At the PBE level, BeHgS$_2$ in R3m (uniaxial [0001] strain of +3.6%) shows a calculated smallest valence-to-conduction band gap at the same k-point of 0.597 eV.

According to r²SCAN linear response, Monte Carlo, RbV$_2$HS$_2$ in P4/mmm (transition: Néel) has a Néel point calculated by the linear-response method of 804 K.